Simulation summary

Within DFT (r2SCAN), the Ag-Zn-Ga compound Ag3Zn4Ga2 (#156) is found to have a unit cell volume (9 atoms) of 145.1 Å³. Within rVV10, AuPSe4 (#2) is found to have a unit cell volume (Z = 2) of 344.7 Å³. Within r2SCAN+rVV10, AlH6O6Sc (#4) is found to have a unit cell volume (Z = 2) of 212.0 Å³. ReCo2Pd2 (P63/mmc) was studied in DFT (r2SCAN), where its unit cell volume equals 134.2 Å³ and its number of atoms in the cell equals 10. Within DFT (r2SCAN), the V-Mn-Ru compound V4MnRu (#65) is found to have a unit cell volume of 155.6 Å³ and a number of formula units Z of 2. Within r2SCAN+rVV10, δ-MoN (#186) is found to have a unit cell volume (16 atoms) of 159.7 Å³ and a volume per atom of 9.980 Å³. BiGe2Sr (#123) was studied in LAK, where its unit cell volume (4 atoms) equals 108.7 Å³. Within DFT (PBEsol), Ce2O2Te (#139) is found to have a unit cell volume of 200.4 Å³ and a number of formula units Z of 2. Within PET-OMAD-S+D3(BJ) (machine-learned potential), lithium tin telluride (Li2SnTe3) (#44) is found to have a unit cell volume (12 atoms) of 355.9 Å³. B2 AuLu (#221) was studied in PBE+D3(BJ), where its unit cell volume equals 42.57 Å³ and its number of atoms in the cell equals 2. LiO5SiU (#9) was studied in hybrid DFT (HSE06), where its unit cell volume equals 441.3 Å³ and its number of atoms in the cell equals 32. Within SevenNet-l3i5 (machine-learned potential), the Ta-W-V compound Ta3W2V (#123) is found to have a unit cell volume of 99.49 Å³ and a number of atoms in the cell of 6. Within DFT (PBEsol), gallium iron oxide (GaFeO3) (#148) is found to have a unit cell volume (hexagonal axes) of 296.7 Å³, a number of formula units Z of 6 and a volume per atom of 9.890 Å³. SnSi3 (P3m1) was studied in DFT (PBE), where its unit cell volume equals 95.74 Å³ and its number of formula units Z equals 1. Zn6SnGe (Pmm2) was studied in DFT (PBEsol), where its unit cell volume equals 135.2 Å³, its number of atoms in the cell equals 8 and its volume per atom equals 16.90 Å³. osmium selenide (OsSe2) (#205) was studied in AM05, where its unit cell volume equals 208.3 Å³, its number of atoms in the cell equals 12 and its volume per atom equals 17.36 Å³. Within MACE-MPA-0 (machine-learned potential), cadmium tin telluride (Cd4SnTe5) (#139) is found to have a unit cell volume (20 atoms) of 592.8 Å³. K2HgTiTe4 (I-42m) was studied in MACE-MPA-0+D3(BJ) (machine-learned potential), where its unit cell volume (Z = 2) equals 520.8 Å³. Within DFT (r2SCAN), cubic S2Ti (#227) is found to have a unit cell volume (48 atoms) of 943.9 Å³. the Co-Rh-Ni compound CoRh2Ni (#119) was studied in SevenNet-l3i5 (machine-learned potential), where its unit cell volume (Z = 2) equals 101.6 Å³. Heusler Pd2TiSn (Fm-3m) was studied in HSEsol, where its unit cell volume equals 255.8 Å³ and its number of formula units Z equals 4. the Ti-Co-Cu-Al compound Ti4CoCuAl4 (#38) was studied in EAM (force field) (remark: doubtful: it relaxed to a cell whose proportions differ from the given one's by over 8%), where its unit cell volume (Z = 2) equals 322.1 Å³. Within DFT (PBEsol), manganese nickel titanium oxide (MnNiTi2O6) (#146) (remark: not the ground state) is found to have a unit cell volume (hexagonal axes) of 304.5 Å³ and a number of atoms in the cell of 30. Within MACE-MPA-0 (machine-learned potential), LaCuSbS (R-3m) is found to have a unit cell volume (hexagonal axes) of 612.0 Å³ and a number of formula units Z of 6.